Computed values

DFT-r2SCAN run on CdAlSbTe (space group Pmn2₁) finished: cell volume V (8 atoms) = 257.0 Å³
DFT-r2SCAN run on NaMoO3F (space group P21/m) finished: conventional cell volume = 161.4 Å³, number of formula units Z = 2, volume per atom = 13.45 Å³